| formula | functional | remark | result |
|---|---|---|---|
| MoB2(10-14) grown on WB2(0001) | r²SCAN+rVV10 | - | W_sep 5.11 J/m2; shortest nearest-neighbor distance across the interface 2.21 Å; CPD -0.0733 eV |
| InN(0001)A grown on SnS2(0001) | r²SCAN+rVV10 | - | W_sep 1.22 J/m2; shortest nearest-neighbor distance across the interface 1.60 Å |
| R-3m BaGeF6(11-20) on C2/m Sc2Si2O7(010) | r²SCAN+rVV10 | - | W_sep 0.88 J/m2; shortest nearest-neighbor distance across the interface 2.22 Å; interfacial dipole shift 0.33 eV |
| AlP(110) grown on CdTe(100), fit 2 | r²SCAN+rVV10 | - | W_sep 0.437 J/m2; shortest nearest-neighbor distance across the interface 2.54 Å; interfacial dipole shift 0.432 eV |
| HfB2(0001) grown on Mg(0001) | r²SCAN+rVV10 | - | W_sep 4.20 J/m2; shortest nearest-neighbor distance across the interface 2.49 Å; CPD 2.36 eV |
| Fd-3m LiGa(110) on Pm-3m Ni3Si(111), fit 3 | r²SCAN+rVV10 | - | W_sep 2.61 J/m2; shortest nearest-neighbor distance across the interface 2.41 Å; CPD -1.08 eV |
| hexagonal Co(10-10) grown on LiCl(100) | r²SCAN+rVV10 | this method failed a lab check: work of separation | W_sep 0.442 J/m2 |
| RuAl(100) grown on MgO(100) | r²SCAN+rVV10 | this method failed a lab check: work of separation | W_sep 2.45 J/m2 |